Simulation summary

Q: What does r2SCAN meta-GGA give for MnNi5S (space group P4/mmm)?
A: The elastic stiffness constant C11 is 259 GPa, the elastic stiffness constant C12 is 153 GPa, the elastic stiffness constant C13 is 132 GPa, the elastic stiffness constant C33 is 248 GPa, the elastic stiffness constant C44 is 86.7 GPa and the elastic stiffness constant C66 is 121 GPa.

Q: What does r2SCAN meta-GGA give for Mg3Ga3Sn (space group P63/m)?
A: The ħω_p is 5.68 eV, the root-mean-square Fermi velocity is 7.70 ×10⁵ m/s, the resistivity–mean free path product (ρλ) is 12.5 ×10⁻¹⁶ Ω m², the plasma frequency along the direction where it is lowest is 5.19 eV, the maximum plasma energy ħω_p is 6.54 eV and the figure of merit ρλ along the optimal transport axis is 9.91 ×10⁻¹⁶ Ω m².

Task: estimate the r2SCAN meta-GGA result for RbCs2PF6 (space group Fm-3m) (fixed Cs2RbAsF6 cell).
Answer: calculated direct band gap 4.304 eV

Task: estimate the r2SCAN meta-GGA result for GaSc4S3 (space group I4/mmm).
Answer: ħω_p 3.37 eV, root-mean-square Fermi velocity 5.79 ×10⁵ m/s, resistivity–mean free path product (ρλ) 26.0 ×10⁻¹⁶ Ω m², plasma frequency along the direction where it is lowest 3.19 eV, maximum plasma energy ħω_p 3.46 eV and figure of merit ρλ along the optimal transport axis 25.0 ×10⁻¹⁶ Ω m²

Q: What does r²SCAN+rVV10 shifted to the HSE06 gap give for Cu2Mg2Ba3Sb4 (space group P-3m1)?
A: The calculated absorption onset relative to the band gap is 0.66 eV, the absorption threshold for vertical transitions at α = 10 μm⁻¹ is 1.84 eV, the α at 589 nm (direct transitions only) is 27 per μm and the ideal PCE at 0.5 μm absorber thickness (direct transitions only) is 13.1 %.

Q: What does HSE06 hybrid DFT give for the N–N complex (N_i–N_i) in monoclinic hafnium oxide (remark: N_i–N_i(-6) can rearrange into a lower defect; N_i–N_i(-6) is lower with its parts further apart; the host may rearrange around N_i–N_i(-6); N_i–N_i(-6) may not be converged)?
A: The metastable E(−6/−5) - E_VBM is 3.95 eV and the metastable E_CBM - E(−6/−5) is 1.74 eV.

Q: What does r2SCAN meta-GGA give for NiMo2Ti3 (space group P4/mmm)?
A: The electronic density of states near the Fermi level (within about 0.4 eV) is 1.052 states/eV per atom.

Q: What does r2SCAN meta-GGA give for Mn3Pd3Au2 (space group Cmmm)?
A: The calculated E_gap with SO coupling is 0.00 eV.

Q: What does HSE06 hybrid DFT give for ZnCsAs (space group C2/m) (at a pressure of 1 GPa)?
A: The calculated Eg is 1.8 eV.

Q: What does PET-OMat-S (machine-learned potential) give for TiNi4Au (space group F-43m)?
A: The lowest optical phonon frequency at Γ (imaginary shown as negative) is 93.76 1/cm.

Q: What does r²SCAN+rVV10 give for Im-3m Mo(111) on P-3m1 CaMg2Sb2(0001) (remark: this method failed a lab check: work of separation)?
A: The work of separation W_sep is 2.77 J m-2.

Task: estimate the r²SCAN+rVV10 result for Y4SnTe3 (space group Cmmm).
Answer: density of states at the Fermi level with spin-orbit coupling 0.36 per eV per atom

Task: estimate the DFT-LDA result for zinc blende gallium nitride (space group F-43m) (uniaxial [110] strain of -0.8%).
Answer: me* 0.16 m₀
Measurements on unstrained GaN (zincblende, F-43m) find an electron mass of 0.15 m_e.

Q: What does SevenNet-l3i5 (machine-learned potential) give for magnesium metastannate (space group Pnma)?
A: The lowest optical phonon frequency at Γ (imaginary shown as negative) is -144.7 1/cm.

Task: estimate the r2SCAN meta-GGA result for thortveitite-type indium disilicate.
Answer: thermal expansion contribution to the band gap temperature coefficient at 300 K -0.07 meV/K, thermal-expansion term of the zero-point band-gap renormalisation -55 meV and ΔEg(300 K) from thermal expansion (incl. zero-point) -62 meV

Task: estimate the r²SCAN+U result for OsNi2Na3O6 (space group C2/m).
Answer: energy above hull (E_hull) 0.0 meV atom⁻¹, density 6.17 g/cm³ and formation enthalpy with spin-orbit coupling -1.552 eV/atom